Q: What does rev-vdW-DF2 give for MgAl2SnO6 in #164?
A: The unit-cell volume is 113.2 Å³, the number of formula units Z is 1 and the volume per atom is 11.32 Å³.

Q: What does PET-OMat-S (machine-learned potential) give for Mn2Zr3S8 in #12?
A: The unit cell volume (Z = 2) is 565.1 Å³ and the volume per atom is 21.73 Å³.

Q: What does r2SCAN+rVV10 give for Pb(AsF6)F in C2/m?
A: The unit-cell volume (18 atoms) is 257.4 Å³ and the volume per atom is 14.30 Å³.

Task: estimate the DFT (r2SCAN) result for PrIr2B2 in #70.
Answer: cell volume 605.6 Å³ and number of formula units Z 8

Task: estimate the r2SCAN-L result for CrWMo2Pt8 in #139.
Answer: unit cell volume 368.0 Å³ and number of atoms in the cell 24

Q: What does DFT (r2SCAN) give for ZnZrBi in #129?
A: The unit cell volume is 136.5 Å³ and the number of formula units Z is 2.

Task: estimate the r2SCAN+rVV10 result for Ag8Cd3Ge4TaTe12Se4 in #8.
Answer: volume of the conventional unit cell 1944 Å³ and number of atoms in the cell 64

Q: What does DFT (PBEsol) give for CdZn4STe4 in #82?
A: The cell volume (20 atoms) is 539.0 Å³.